1. KNi2S3 [R-3m]: DFT-r2SCAN unit cell volume (hexagonal axes) 728.6 Å³, number of atoms in the cell 36
2. zinc-blende ZnTe: DFT-r2SCAN unit cell volume (8 atoms) 229.0 Å³, volume per atom 28.62 Å³
3. Ta5NbC3 [Cm]: PET-OMAD-S (machine-learned potential) unit cell volume 245.8 Å³, number of atoms in the cell 18
4. CrGeTe3 [R-3]: DFT (LDA) unit cell volume (hexagonal axes, Z = 6) 798.2 Å³
5. B2 TiNi: r2SCAN-L unit cell volume (2 atoms) 26.94 Å³, volume per atom 13.47 Å³
6. MnPd4CuNi3 [Fmm2]: DFT-r2SCAN unit cell volume 471.4 Å³, number of atoms in the cell 36, volume per atom 13.09 Å³
7. BaSrAsCl [R3m]: r2SCAN+rVV10 unit cell volume (hexagonal axes, Z = 3) 398.9 Å³
8. Ag18Bi5IrSe18 [P1]: r2SCAN+rVV10 unit cell volume (Z = 1) 979.9 Å³
9. chalcopyrite CuGaTe2 [I-42d]: BEEF-vdW unit cell volume 464.1 Å³, number of atoms in the cell 16
10. K2ZnCl4 [I4/mmm]: DFT-HSE06 unit cell volume (14 atoms) 382.4 Å³
11. rock-salt LaSe [Fm-3m]: DFT-PBEsol unit cell volume 218.1 Å³, number of atoms in the cell 8
12. ZnHg2S2Se [P3m1]: DFT-PBE unit cell volume 154.5 Å³, number of formula units Z 1
13. HfMo2Si3C6 [P3m1]: PET-OMat-S (machine-learned potential) unit cell volume (12 atoms) 146.4 Å³
14. CuAu-type In0.5Ga0.5P: DFT-PBEsol unit cell volume 90.34 Å³, number of atoms in the cell 4
15. Cd2SbAs3 [C2]: r2SCAN+rVV10 unit cell volume 315.2 Å³, number of formula units Z 2, volume per atom 26.27 Å³
16. B2 IrAl [Pm-3m]: r2SCAN+rVV10 unit cell volume 26.72 Å³, number of formula units Z 1
17. Al4P3Sb [P-4m2]: DFT-r2SCAN unit cell volume 179.9 Å³, number of formula units Z 1
18. TaWGeSi3 [Amm2]: DFT-r2SCAN unit cell volume (Z = 2) 172.8 Å³
19. Ba3Ga2O5Cl2 [I4/mmm]: DFT-r2SCAN unit cell volume 409.9 Å³, number of formula units Z 2, volume per atom 17.08 Å³
20. SnGeSiO6 [P2]: DFT-PBEsol unit cell volume (9 atoms) 155.3 Å³
21. Cs3Al2GaBi3H3 [R3]: DFT-r2SCAN unit cell volume (hexagonal axes, 36 atoms) 1092 Å³
22. Pt5Al7 [Amm2]: DFT-PBEsol unit cell volume 358.4 Å³, number of atoms in the cell 24
23. Pd [Cmcm]: EAM (force field) unit cell volume (4 atoms) 60.84 Å³
24. TiS [P-6m2]: DFT-r2SCAN unit cell volume (Z = 1) 29.82 Å³